Formula & Space group & Method & Bulk modulus −V(∂P/∂V) [GPa] \\
\hline
CaAl$_{4}$Se$_{7}$ & No. 31 & r2SCAN+rVV10 & 23.0 \\
YIrC & No. 131 & r²SCAN & 116 \\
Ba$_{4}$YNb$_{3}$O$_{12}$ & No. 229 & r²SCAN & 153 \\
MgVIr$_{2}$ & No. 123 & r²SCAN & 184 \\
V$_{2}$Mo$_{2}$Al & No. 12 & r²SCAN & 191 \\